Simulation summary

* Lu3YAl4O12 (Pm): r²SCAN unit cell volume (20 atoms) 199.8 Å³
* NbWMoC₃ (Amm2, No. 38): PBEsol unit cell volume 126.9 Å³, number of formula units Z 2